First-principles data

crystal, theory, remark, Allen-Feldman thermal conductivity (600 K) [W/(m K)]
melt-quenched amorphous hafnium aluminum zirconium silicon oxynitride (Hf₀.₆Al₀.₂Zr₀.₁₄Si₀.₀₆O₀.₇₇₈N₀.₇₄₈), r2SCAN+rVV10, a learned potential made the glass; this method failed its lab check; its conductivities tend to be low, 0.949